Computed values

1. tetragonal Rb2KZn2F7 (space group I4/mmm, No. 139): hybrid DFT (HSE06) computed min. direct gap 7.92 eV, computed band gap including spin-orbit coupling 6.61 eV
2. nickel metavanadate (NiV$_2$O$_6$) (space group Amm2, orthorhombic): r2SCAN+U computed min. direct gap 2.26 eV